Computed values

compound, symmetry, method, result
lanthanum tin sulfide La5Sn3S, #193, r2SCAN, spin contribution to the total magnetic moment with SOC 0.99 μB per formula unit
palladium selenide Pd5Se4, #14, "r²SCAN, from the optical spectrum", intraband plasma energy ħω_p 2.78 eV
LaAgOS, #67, HSE06, ΔHf -2.13 eV per atom
copper chromium selenide Cu2CrSe4, #111, r²SCAN+rVV10 and r²SCAN, isotropic average of the electronic dielectric tensor 9.44